tetragonal CaPt₂ZnGe (P4/nmm) | r²SCAN-L | N(E) within ~0.2 eV of E_F 0.472 states/eV per atom
orthorhombic Mo₂RhPt (Cmmm), [100], [010] shear strain component = +2.25% | SCAN+rVV10 | N(E) within ~0.2 eV of E_F 0.602 states/eV per atom | mean carrier speed at the Fermi energy 5.276 10⁵ m/s | strain energy E_s 4.738 meV per atom | shear stress τ 4.718 GPa